Computed values

Q: What does Boltzmann equation in r²SCAN, with Sb's mass set to 180.9 give for MnSbO4 (P21/c) (temperature: 300, mass of: Sb, mass: 180.9)?
A: The mean phonon Γ/ω at 300 K (r2SCAN BTE, atomic mass of one species altered) is 1.18 %, the relative coherence contribution to the lattice thermal conductivity at 300 K (BTE, r2SCAN, one element's mass changed) is 1.85 %, the Γ_4ph/Γ_total of heat-carrying phonons at 300 K (r2SCAN, BTE, mass of one element changed) is 2.3 % and the mean free path above which phonons carry half of the heat at 300 K (Boltzmann transport equation, r²SCAN, altered mass for one element) is 53.1 nm.